- C22H12Te4 (#2): rVV10 unit cell volume (Z = 2) 971.1 Å³, volume per atom 12.78 Å³
- intermetallic AgCuIn2 (#156): PBEsol unit cell volume (Z = 1) 76.78 Å³